Calculated properties

We ran r2SCAN shifted to the HSE06 gap on monoclinic K₂Tl₂ZnF₆ [C2/m, No. 12] and found that its direct absorption edge (α = 1 μm⁻¹) is 4.96 eV, its computed E_onset − Eg is 0.45 eV, its direct absorption edge (α = 10 μm⁻¹) is 5.07 eV, its optical absorption coefficient for vertical transitions at a wavelength of 589 nm is 0.00 per μm and its photovoltaic efficiency limit of a 0.5 μm film from direct optical transitions is 0.0 %.
We ran r2SCAN shifted to the HSE06 gap + SOC on trigonal Tl₃Bi(AsO₄)₂ [P3̄m1, No. 164] and found that its direct absorption edge (α = 1 μm⁻¹) is 3.71 eV, its computed E_onset − Eg is 0.44 eV, its direct absorption edge (α = 10 μm⁻¹) is 3.84 eV, its optical absorption coefficient for vertical transitions at a wavelength of 589 nm is 0.00 per μm and its photovoltaic efficiency limit of a 0.5 μm film from direct optical transitions is 0.4 %.
When tetragonal NaLi₂CuBr₄ [I4̄2m, No. 121] is calculated with r2SCAN+rVV10 shifted to the HSE06 gap, the direct absorption edge (α = 1 μm⁻¹) is 4.14 eV, the computed E_onset − Eg is 0.10 eV, the direct absorption edge (α = 10 μm⁻¹) is 5.72 eV, the optical absorption coefficient for vertical transitions at a wavelength of 589 nm is 0.00 per μm and the photovoltaic efficiency limit of a 0.5 μm film from direct optical transitions is 0.0 %.
We ran r2SCAN+U shifted to the HSE06 gap on Ba3Fe2HfO8 [P-3m1] and found that its direct absorption edge (α = 1 μm⁻¹) is 4.29 eV, its computed E_onset − Eg is 0.12 eV, its direct absorption edge (α = 10 μm⁻¹) is 4.84 eV, its optical absorption coefficient for vertical transitions at a wavelength of 589 nm is 0.00 per μm and its photovoltaic efficiency limit of a 0.5 μm film from direct optical transitions is 0.0 %.
When NH4Li2Be2F7 [Pnma] is calculated with r2SCAN shifted to the HSE06 gap, the direct absorption edge (α = 1 μm⁻¹) is 9.81 eV, the computed E_onset − Eg is 0.20 eV, the direct absorption edge (α = 10 μm⁻¹) is 10.37 eV, the optical absorption coefficient for vertical transitions at a wavelength of 589 nm is 0.00 per μm and the photovoltaic efficiency limit of a 0.5 μm film from direct optical transitions is 0.0 %.
We ran r2SCAN shifted to the HSE06 gap on rhombohedral ordered Cs₀.₅Rb₀.₅TcO₄ [R3̄m, No. 166] and found that its direct absorption edge (α = 1 μm⁻¹) is 5.20 eV, its computed E_onset − Eg is 0.13 eV, its direct absorption edge (α = 10 μm⁻¹) is 5.20 eV, its optical absorption coefficient for vertical transitions at a wavelength of 589 nm is 0.00 per μm and its photovoltaic efficiency limit of a 0.5 μm film from direct optical transitions is 0.0 %.
We ran r2SCAN shifted to the HSE06 gap on monoclinic Rb₂(NH₃)₂C₂ [C2/m, No. 12] and found that its direct absorption edge (α = 1 μm⁻¹) is 5.56 eV, its computed E_onset − Eg is 0.35 eV, its direct absorption edge (α = 10 μm⁻¹) is 6.07 eV, its optical absorption coefficient for vertical transitions at a wavelength of 589 nm is 0.00 per μm and its photovoltaic efficiency limit of a 0.5 μm film from direct optical transitions is 0.0 %.
When orthorhombic K₂PbBr₄ [Cmmm, No. 65] is calculated with r2SCAN+rVV10 shifted to the HSE06 gap, the direct absorption edge (α = 1 μm⁻¹) is 4.35 eV, the computed E_onset − Eg is 0.26 eV, the direct absorption edge (α = 10 μm⁻¹) is 4.99 eV, the optical absorption coefficient for vertical transitions at a wavelength of 589 nm is 0.00 per μm and the photovoltaic efficiency limit of a 0.5 μm film from direct optical transitions is 0.0 %.
We ran r2SCAN shifted to the HSE06 gap + SOC on Bi2MgTiO6 [P21/c] and found that its direct absorption edge (α = 1 μm⁻¹) is 3.36 eV, its computed E_onset − Eg is 0.30 eV, its direct absorption edge (α = 10 μm⁻¹) is 3.61 eV, its optical absorption coefficient for vertical transitions at a wavelength of 589 nm is 0.00 per μm and its photovoltaic efficiency limit of a 0.5 μm film from direct optical transitions is 1.8 %.
When monoclinic Mn₂VCl₆ [C2/m, No. 12] is calculated with r2SCAN+U+rVV10 shifted to the HSE06 gap, the direct absorption edge (α = 1 μm⁻¹) is 4.02 eV, the computed E_onset − Eg is 0.41 eV, the direct absorption edge (α = 10 μm⁻¹) is 6.48 eV, the optical absorption coefficient for vertical transitions at a wavelength of 589 nm is 0.00 per μm and the photovoltaic efficiency limit of a 0.5 μm film from direct optical transitions is 0.1 %.
When orthorhombic Fe₄O₂(O₃)(AsO₄)₃(O₂)₂ [Cmm2, No. 35] is calculated with r2SCAN+U shifted to the HSE06 gap, the direct absorption edge (α = 1 μm⁻¹) is 3.11 eV, the computed E_onset − Eg is 0.35 eV, the direct absorption edge (α = 10 μm⁻¹) is 4.46 eV, the optical absorption coefficient for vertical transitions at a wavelength of 589 nm is 0.00 per μm and the photovoltaic efficiency limit of a 0.5 μm film from direct optical transitions is 3.1 %.
When K3TlAc2O6 [C2/m] is calculated with r2SCAN shifted to the HSE06 gap, the direct absorption edge (α = 1 μm⁻¹) is 3.36 eV, the computed E_onset − Eg is 0.55 eV, the direct absorption edge (α = 10 μm⁻¹) is 3.64 eV, the optical absorption coefficient for vertical transitions at a wavelength of 589 nm is 0.00 per μm and the photovoltaic efficiency limit of a 0.5 μm film from direct optical transitions is 1.7 %.
We ran r2SCAN+rVV10 shifted to the HSE06 gap on orthorhombic Cs₂RbPbBr₅ [Immm, No. 71] and found that its direct absorption edge (α = 1 μm⁻¹) is 3.46 eV, its computed E_onset − Eg is 0.09 eV, its direct absorption edge (α = 10 μm⁻¹) is 3.46 eV, its optical absorption coefficient for vertical transitions at a wavelength of 589 nm is 0.00 per μm and its photovoltaic efficiency limit of a 0.5 μm film from direct optical transitions is 1.4 %.
We ran r2SCAN+rVV10 shifted to the HSE06 gap on orthorhombic RbCdAuS₂ [Pcca, No. 54] and found that its direct absorption edge (α = 1 μm⁻¹) is 3.66 eV, its computed E_onset − Eg is 0.69 eV, its direct absorption edge (α = 10 μm⁻¹) is 3.94 eV, its optical absorption coefficient for vertical transitions at a wavelength of 589 nm is 0.00 per μm and its photovoltaic efficiency limit of a 0.5 μm film from direct optical transitions is 0.6 %.
When tetragonal AgBS₂ [I4̄2d, No. 122] is calculated with r2SCAN shifted to the HSE06 gap, the direct absorption edge (α = 1 μm⁻¹) is 3.59 eV, the computed E_onset − Eg is 0.58 eV, the direct absorption edge (α = 10 μm⁻¹) is 3.94 eV, the optical absorption coefficient for vertical transitions at a wavelength of 589 nm is 0.00 per μm and the photovoltaic efficiency limit of a 0.5 μm film from direct optical transitions is 0.8 %.
We ran r2SCAN shifted to the HSE06 gap on Rb3RhF6 [C2/m] and found that its direct absorption edge (α = 1 μm⁻¹) is 4.80 eV, its computed E_onset − Eg is 0.09 eV, its direct absorption edge (α = 10 μm⁻¹) is 8.07 eV, its optical absorption coefficient for vertical transitions at a wavelength of 589 nm is 0.00 per μm and its photovoltaic efficiency limit of a 0.5 μm film from direct optical transitions is 0.0 %.
We ran r2SCAN shifted to the HSE06 gap on monoclinic SrMo₂O₄(AsO₄)₂ [P2₁/c, No. 14] and found that its direct absorption edge (α = 1 μm⁻¹) is 4.49 eV, its computed E_onset − Eg is 0.15 eV, its direct absorption edge (α = 10 μm⁻¹) is 4.84 eV, its optical absorption coefficient for vertical transitions at a wavelength of 589 nm is 0.00 per μm and its photovoltaic efficiency limit of a 0.5 μm film from direct optical transitions is 0.0 %.
We ran r2SCAN shifted to the HSE06 gap on CsCdGaF6 [Imma] and found that its direct absorption edge (α = 1 μm⁻¹) is 7.38 eV, its computed E_onset − Eg is 1.18 eV, its direct absorption edge (α = 10 μm⁻¹) is 7.92 eV, its optical absorption coefficient for vertical transitions at a wavelength of 589 nm is 0.00 per μm and its photovoltaic efficiency limit of a 0.5 μm film from direct optical transitions is 0.0 %.
We ran r2SCAN+rVV10 shifted to the HSE06 gap on triclinic C₁₈H₁₆Cl₂N₄O₂S₂ [P1̄, No. 2] and found that its direct absorption edge (α = 1 μm⁻¹) is 3.45 eV, its computed E_onset − Eg is 0.07 eV, its direct absorption edge (α = 10 μm⁻¹) is 3.64 eV, its optical absorption coefficient for vertical transitions at a wavelength of 589 nm is 0.00 per μm and its photovoltaic efficiency limit of a 0.5 μm film from direct optical transitions is 1.4 %.
When trigonal Sr₄V₂O₉ [P3̄c1, No. 165] is calculated with r2SCAN shifted to the HSE06 gap, the direct absorption edge (α = 1 μm⁻¹) is 3.55 eV, the computed E_onset − Eg is 0.04 eV, the direct absorption edge (α = 10 μm⁻¹) is 3.77 eV, the optical absorption coefficient for vertical transitions at a wavelength of 589 nm is 0.00 per μm and the photovoltaic efficiency limit of a 0.5 μm film from direct optical transitions is 1.0 %.
We ran r2SCAN+U shifted to the HSE06 gap on CaFe2SnO6 [R3] and found that its direct absorption edge (α = 1 μm⁻¹) is 3.73 eV, its computed E_onset − Eg is 0.16 eV, its direct absorption edge (α = 10 μm⁻¹) is 3.86 eV, its optical absorption coefficient for vertical transitions at a wavelength of 589 nm is 0.00 per μm and its photovoltaic efficiency limit of a 0.5 μm film from direct optical transitions is 0.4 %.
When monoclinic Ca₂CdBr₆ [C2/m, No. 12] is calculated with r2SCAN+rVV10 shifted to the HSE06 gap, the direct absorption edge (α = 1 μm⁻¹) is 4.57 eV, the computed E_onset − Eg is 0.20 eV, the direct absorption edge (α = 10 μm⁻¹) is 5.23 eV, the optical absorption coefficient for vertical transitions at a wavelength of 589 nm is 0.00 per μm and the photovoltaic efficiency limit of a 0.5 μm film from direct optical transitions is 0.0 %.
When orthorhombic RbAg(HF₂)₂ [I222, No. 23] is calculated with r2SCAN shifted to the HSE06 gap, the direct absorption edge (α = 1 μm⁻¹) is 5.78 eV, the computed E_onset − Eg is 1.06 eV, the direct absorption edge (α = 10 μm⁻¹) is 8.24 eV, the optical absorption coefficient for vertical transitions at a wavelength of 589 nm is 0.00 per μm and the photovoltaic efficiency limit of a 0.5 μm film from direct optical transitions is 0.0 %.
We ran r2SCAN+rVV10 shifted to the HSE06 gap on monoclinic Cs₃HClF [P2₁/m, No. 11] and found that its direct absorption edge (α = 1 μm⁻¹) is 4.36 eV, its computed E_onset − Eg is 0.09 eV, its direct absorption edge (α = 10 μm⁻¹) is 4.55 eV, its optical absorption coefficient for vertical transitions at a wavelength of 589 nm is 0.00 per μm and its photovoltaic efficiency limit of a 0.5 μm film from direct optical transitions is 0.0 %.
We ran r2SCAN shifted to the HSE06 gap on monoclinic Ca₂AlSbO₆ [P2₁/c, No. 14] and found that its direct absorption edge (α = 1 μm⁻¹) is 5.55 eV, its computed E_onset − Eg is 0.40 eV, its direct absorption edge (α = 10 μm⁻¹) is 5.87 eV, its optical absorption coefficient for vertical transitions at a wavelength of 589 nm is 0.00 per μm and its photovoltaic efficiency limit of a 0.5 μm film from direct optical transitions is 0.0 %.
When monoclinic YTiBO₅ [C2/c, No. 15] is calculated with r2SCAN shifted to the HSE06 gap, the direct absorption edge (α = 1 μm⁻¹) is 4.49 eV, the computed E_onset − Eg is 0.12 eV, the direct absorption edge (α = 10 μm⁻¹) is 4.81 eV, the optical absorption coefficient for vertical transitions at a wavelength of 589 nm is 0.00 per μm and the photovoltaic efficiency limit of a 0.5 μm film from direct optical transitions is 0.0 %.
We ran r2SCAN+rVV10 shifted to the HSE06 gap on triclinic C₃H₁₂N₁₂O₃ [P1̄, No. 2] and found that its direct absorption edge (α = 1 μm⁻¹) is 4.58 eV, its computed E_onset − Eg is 0.07 eV, its direct absorption edge (α = 10 μm⁻¹) is 4.62 eV, its optical absorption coefficient for vertical transitions at a wavelength of 589 nm is 0.00 per μm and its photovoltaic efficiency limit of a 0.5 μm film from direct optical transitions is 0.0 %.
We ran r2SCAN shifted to the HSE06 gap on tetragonal Li₆Si₂O₇ (lithium pyrosilicate) [P4̄2₁m, No. 113] and found that its direct absorption edge (α = 1 μm⁻¹) is 7.24 eV, its computed E_onset − Eg is 0.52 eV, its direct absorption edge (α = 10 μm⁻¹) is 7.95 eV, its optical absorption coefficient for vertical transitions at a wavelength of 589 nm is 0.00 per μm and its photovoltaic efficiency limit of a 0.5 μm film from direct optical transitions is 0.0 %.
When tetragonal WOCl₄ (tungsten oxytetrachloride) [I4, No. 79] is calculated with r2SCAN+rVV10 shifted to the HSE06 gap, the direct absorption edge (α = 1 μm⁻¹) is 3.00 eV, the computed E_onset − Eg is 0.09 eV, the direct absorption edge (α = 10 μm⁻¹) is 3.03 eV, the optical absorption coefficient for vertical transitions at a wavelength of 589 nm is 0.00 per μm and the photovoltaic efficiency limit of a 0.5 μm film from direct optical transitions is 4.5 %.
We ran r2SCAN+rVV10 shifted to the HSE06 gap on monoclinic Rb₂ZrCl₄F₂ [C2/m, No. 12] and found that its direct absorption edge (α = 1 μm⁻¹) is 5.31 eV, its computed E_onset − Eg is 0.22 eV, its direct absorption edge (α = 10 μm⁻¹) is 5.39 eV, its optical absorption coefficient for vertical transitions at a wavelength of 589 nm is 0.00 per μm and its photovoltaic efficiency limit of a 0.5 μm film from direct optical transitions is 0.0 %.
When tetragonal Mg(BH₄)₂ (magnesium borohydride) [P4₂nm, No. 102] is calculated with r2SCAN shifted to the HSE06 gap, the direct absorption edge (α = 1 μm⁻¹) is 7.29 eV, the computed E_onset − Eg is 0.59 eV, the direct absorption edge (α = 10 μm⁻¹) is 7.94 eV, the optical absorption coefficient for vertical transitions at a wavelength of 589 nm is 0.00 per μm and the photovoltaic efficiency limit of a 0.5 μm film from direct optical transitions is 0.0 %.
We ran r2SCAN shifted to the HSE06 gap on monoclinic YAlGeO₅ [C2/c, No. 15] and found that its direct absorption edge (α = 1 μm⁻¹) is 5.55 eV, its computed E_onset − Eg is 0.26 eV, its direct absorption edge (α = 10 μm⁻¹) is 6.52 eV, its optical absorption coefficient for vertical transitions at a wavelength of 589 nm is 0.00 per μm and its photovoltaic efficiency limit of a 0.5 μm film from direct optical transitions is 0.0 %.